Simulation summary

crystal; symmetry; functional; result
γ-TiH; P42/mmc; r2SCAN meta-GGA; "conventional cell volume (Z = 2) 39.56 Å³; volume per atom 9.890 Å³"
Ti2V11; R-3m; r2SCAN meta-GGA; "conventional cell volume (hexagonal axes) 559.3 Å³; number of atoms in the cell 39"
KAgO2; C2/m, monoclinic; SevenNet-l3i5 (machine-learned potential); conventional cell volume (8 atoms) 139.7 Å³
CsBrF6; R-3m, rhombohedral; SevenNet-l3i5 (machine-learned potential); "conventional cell volume (hexagonal axes) 481.2 Å³; number of atoms in the cell 24; volume per atom 20.05 Å³"
cubic diamond (C); -; r2SCAN+rVV10; conventional cell volume (8 atoms) 45.10 Å³
Nb2PdS4; C2/m, monoclinic; DFT (PBEsol); conventional cell volume (14 atoms) 236.7 Å³
NaInSn; R-3; r2SCAN meta-GGA; "conventional cell volume (hexagonal axes, 54 atoms) 1659 Å³; volume per atom 30.72 Å³"
BaGe2; Cmcm, orthorhombic; r2SCAN meta-GGA; "conventional cell volume 347.5 Å³; number of formula units Z 4; volume per atom 28.96 Å³"
AgAu2InSn2; P-4m2; TM; conventional cell volume (6 atoms) 135.9 Å³
half-Heusler TiPtGe; -; rSCAN; "conventional cell volume 210.5 Å³; number of atoms in the cell 12"
TlAuI6; C2/m; MACE-MPA-0 (machine-learned potential); "conventional cell volume (16 atoms) 747.0 Å³; volume per atom 46.69 Å³"
HfNi4Al8; I4/mmm; r2SCAN meta-GGA; "conventional cell volume 354.9 Å³; number of atoms in the cell 26"